DFT results

Task: estimate the PET-OMat-S (machine-learned potential) result for Zr4CuP in P4/mcc.
Answer: volume of the unit cell (12 atoms) 226.7 Å³

Task: estimate the r²SCAN result for Zr4GaPb2N2 in No. 156.
Answer: cell volume V (36 atoms) 668.2 Å³